Calculated properties

Crystal & Space group & Method & Absorption of a small sphere in water (400 to 700 nm) [μm²/μm³] & Absorption of a small sphere in water (700 to 1350 nm) [μm²/μm³] \\
\hline
Ga$_2$GeY$_5$ & No. 140 & r2SCAN meta-GGA & 22 & 5.4 \\
C$_2$CrLaMn & No. 119 & r2SCAN meta-GGA & 18 & 4.8 \\
Au$_2$BaSi$_2$ & No. 129 & r2SCAN meta-GGA & 21 & 7.1 \\
AgIn3 & P4/mmm & r2SCAN meta-GGA & 4.4 & 1.1 \\
Ta$_5$Zn & No. 65 & r2SCAN meta-GGA & 13 & 4.4 \\
Ni$_2$Sr$_2$Zn & No. 15 & r2SCAN meta-GGA & 24 & 6.5 \\
CaPt12B6 & R-3m & r2SCAN meta-GGA & 17 & 5.8 \\
Cu$_2$MoNi$_4$ & No. 65 & r2SCAN meta-GGA & 12 & 3.4 \\
AlFe$_2$Ni & No. 71 & r2SCAN meta-GGA & 20 & 5.4 \\
As$_4$BaNi$_2$ & No. 139 & r2SCAN meta-GGA & 18 & 5.2 \\
Ga$_2$La$_2$Ni & No. 12 & r2SCAN meta-GGA & 17 & 5.9 \\
ScZrGa4 & Imm2 & r2SCAN meta-GGA & 11 & 4.4 \\
AgBaPtSr & No. 216 & r2SCAN meta-GGA & 19 & 11 \\
AuGe$_3$Pd$_4$Sr$_2$ & No. 115 & r2SCAN meta-GGA & 31 & 5.3 \\
BiRhSn & No. 216 & r2SCAN meta-GGA & 17 & 5.6 \\
BiTi$_3$ & No. 223 & r2SCAN meta-GGA & 17 & 4.4 \\